At the r2SCAN+rVV10 level, FePt(100) grown on V3Ge(110) shows a work per unit area to separate the interface into two free surfaces of 6.09 J m⁻², a shortest interatomic distance across the interface of 2.40 Å and a work function difference (FePt minus V3Ge) of 0.80 eV.

According to r2SCAN, Ba2PtZrO6 in Fm-3m has a m_e* (DOS) of 4.1 mₑ, an effective conduction band density of states (300 K) of 2.1e+20 per cm³, an energy separation to the next conduction band of 0.00 eV, a m_h* of 2.5 mₑ, a valence band DOS mass of 11 mₑ and an effective density of states in the valence band at 300 K of 9.1e+20 per cm³.

At the PBEsol level, LaCoSi3 in I4mm, #107 shows a bulk resistivity at room temperature of 26.8 μΩ-cm.

According to r2SCAN, Ca2La2MgTi3O12 in P1 has an elastic stiffness constant C11 of 294 GPa, an elastic stiffness constant C12 of 94.1 GPa, an elastic stiffness constant C13 of 114 GPa, an elastic stiffness constant C22 of 244 GPa, an elastic stiffness constant C23 of 98.5 GPa and an elastic stiffness constant C33 of 296 GPa.